DFT results

## WRh5 [Amm2]
r²SCAN+SOC results
unit-cell volume (12 atoms): 168.2 Å³

## Pt2Co3Rh5Ni6 [Fmm2]
SevenNet-0 (machine-learned potential) results
unit-cell volume (Z = 4): 811.1 Å³

## KBa3Pt8 [R3m, no. 160]
DFT (r2SCAN) results
unit-cell volume (hexagonal axes, 36 atoms): 749.5 Å³

## Ag2In2SeTe3 [C2]
HSEsol results
unit-cell volume (16 atoms): 501.2 Å³

## Ta2WAu [Ama2, no. 40]
DFT-PBEsol results
unit-cell volume: 269.0 Å³
number of atoms in the cell: 16

## SrCa3Zn2 [P4mm]
OFR2 results
unit-cell volume: 184.7 Å³
number of atoms in the cell: 6

## Sr2CrO4Cl [Pbcm, no. 57]
r²SCAN+U results
unit-cell volume: 556.2 Å³
number of formula units Z: 4

## SnSi4C [Cm, no. 8]
DFT (r2SCAN) results
unit-cell volume: 224.7 Å³
number of formula units Z: 2

## β-Nb2C [P-31m, no. 162]
DFT (r2SCAN) results
unit-cell volume (9 atoms): 126.3 Å³

## Au2Ag3 [Fdd2, no. 43]
EAM (force field) results
unit-cell volume: 686.0 Å³
number of atoms in the cell: 40
volume per atom: 17.15 Å³

## Ge6SiC [P3m1, no. 156]
DFT (r2SCAN) results
unit-cell volume: 158.1 Å³
number of formula units Z: 1

## Ta2NO7 [Pm, no. 6]
r²SCAN+rVV10 results
unit-cell volume (20 atoms): 293.8 Å³

## Zr3Cu3Sn3H2 [P-62m, no. 189]
DFT (r2SCAN) results
unit-cell volume: 170.6 Å³
number of formula units Z: 1
volume per atom: 15.51 Å³

## AgCuSnSe4 [Imma, no. 74]
DFT (r2SCAN) results
unit-cell volume (28 atoms): 656.6 Å³

## CdZn4S3Te2 [R3m, no. 160]
PET-OMAD-S (machine-learned potential) results
unit-cell volume (hexagonal axes): 711.3 Å³
number of formula units Z: 3

## NbWC2 [P4/mmm, no. 123]
PET-OMat-S (machine-learned potential) results
unit-cell volume: 43.73 Å³
number of atoms in the cell: 4

## double perovskite Ba2CaWO6 [Fm-3m, no. 225]
r²SCAN+U results
unit-cell volume (Z = 4): 594.4 Å³

## SrPbTi2O6 [P4/mmm, no. 123]
AM05 results
unit-cell volume (Z = 1): 120.6 Å³

## NbSi7C8 [P3m1]
DFT-PBE results
unit-cell volume (16 atoms): 175.3 Å³

## A15 Ta3Pt
DFT-PBEsol results
unit-cell volume (8 atoms): 135.7 Å³
volume per atom: 16.97 Å³

## NiCu2Zn3 [P4/mmm, no. 123]
DFT (r2SCAN) results
unit-cell volume (6 atoms): 72.99 Å³

## ScBiTe3 [R3m, no. 160]
r²SCAN+D3(BJ) results
unit-cell volume (hexagonal axes): 482.0 Å³
number of formula units Z: 3

## cubic RbCdF3
CHGNet 0.3.0+D3(BJ) (machine-learned potential) results
unit-cell volume: 89.57 Å³
number of formula units Z: 1
volume per atom: 17.91 Å³

## Al3InB4Sb6As2 [Cm, no. 8]
r²SCAN+rVV10 results
unit-cell volume: 723.4 Å³
number of formula units Z: 2
volume per atom: 22.60 Å³

## LiSnF5 [C2/c, no. 15]
DFT (r2SCAN) results
unit-cell volume (28 atoms): 397.9 Å³

## C15 TiCr2
revTPSS results
unit-cell volume: 310.3 Å³
number of atoms in the cell: 24

## BaTiSe3 [Amm2, no. 38]
DFT-PBEsol results
unit-cell volume: 252.6 Å³
number of formula units Z: 2

## Mn3Co4Sn [I4/mmm, no. 139]
DFT (r2SCAN) results
unit-cell volume (Z = 2): 197.1 Å³

## half-Heusler TiCoAs
PET-OMat-S (machine-learned potential) results
unit-cell volume (Z = 4): 176.4 Å³

## orthorhombic BaSiO3
CHGNet 0.3.0 (machine-learned potential) results
unit-cell volume: 335.9 Å³
number of formula units Z: 4

## AlTaWO7 [P-1, no. 2]
r²SCAN+rVV10 results
unit-cell volume (Z = 4): 423.6 Å³

## Cs2AlH5 [P4/mmm, no. 123]
SevenNet-0 (machine-learned potential) results
unit-cell volume: 168.3 Å³
number of atoms in the cell: 8